| formula | symmetry | case | theory | remark | result |
|---|---|---|---|---|---|
| C14 YOs2 | P63/mmc | - | r2SCAN | - | mean Bader effective charge QB of Y 1.68 e; mean Bader effective charge QB of Os -0.84 e |
| 15R-silicon carbide | - | C self-interstitial (C_i) | HSE06 | - | (2+/+) CTL above the VBM 0.83 eV; (2+/+) CTL below the CBM 2.03 eV; (+/0) CTL above the VBM 1.58 eV; (+/0) CTL below the CBM 1.27 eV; (0/−) CTL above the VBM 2.56 eV; (0/−) CTL below the CBM 0.29 eV |
| PtZr6N4 | Cmcm | - | r2SCAN | - | spectral width of the hyperbolic regime 0.00 eV; mean imaginary dielectric constant ε₂ due to interband transitions at wavelengths of 800 to 2500 nm 43 |
| Mg2ZnSTe2 | Imm2 | - | PBEsol | - | calculated Eg (direct) 1.501 eV |
| Mg2Zr2Au2AgZn | P-4m2 | - | r2SCAN+SOC | - | ΔHf -0.5 eV per atom |
| Tl3CrNp2S6 | C2/m | - | r2SCAN | - | hull distance 55 meV atom⁻¹; E_coh per atom 4.27 eV per atom; density ρ 7.26 g cm⁻³; spin-orbit-corrected formation energy per atom -1.170 eV per atom |
| Ag2SSnTe2 | Cmc21, no. 36 | - | HSE06 | - | calculated smallest direct band-gap energy Eg,dir 0.66 eV; calculated band-gap energy (incl. SOC) 0.52 eV; calculated minimum direct band gap with spin-orbit coupling 0.54 eV |
| Ba2Cu3P4 | Ibam, no. 72 | - | HSE06 + SOC | - | number density of carriers of each sign without doping at 300 K 1.4e+21 per cm³; number density of carriers of each sign without doping at 600 K 1.4e+21 per cm³; number density of carriers of each sign without doping at 900 K 1.5e+21 per cm³ |
| Rh11VO18 | Pc | - | r2SCAN+U | - | density ρ 8.04 g cm⁻³; signed distance to the hull of all other phases (positive above) 17 meV atom⁻¹ |
| BaCuCrF7 | Cc | - | r2SCAN+U | - | hull distance 13 meV atom⁻¹; density ρ 4.93 g cm⁻³ |
| zincblende zinc sulfide | F-43m, no. 216 | Al–vacancy complex (Al_Zn–Va_Zn) | r2SCAN | - | minimum energy found with respect to the nearest pair for charge -1 and defect–defect distance 5.39 Å 0.29 eV |
| rhombohedral Ba3As2O8(0001) with a cubic Al(111) overlayer, lattice match 2 | - | - | r2SCAN+rVV10 | this method failed a lab check: work of separation | interfacial work of separation 0.470 J/m2 |